Computed values

SevenNet-l3i5 (machine-learned potential) gives CdHg2Zn2S5 [R3m] a cell volume (hexagonal axes) of 1444 Å³ and a number of atoms in the cell of 60.
r²SCAN+rVV10 gives Li4BN2(N3) [Cmmm] a cell volume of 243.2 Å³ and a number of atoms in the cell of 20.